DFT (r2SCAN) predicts that Li$_{3}$NpSb$_{2}$Se$_{6}$ [C2/m] has an electrons per atom (filled shells, Se 4p) of 4.7 and a band centre from the valence band top (filled shells, Se 4p) of -2.77 eV.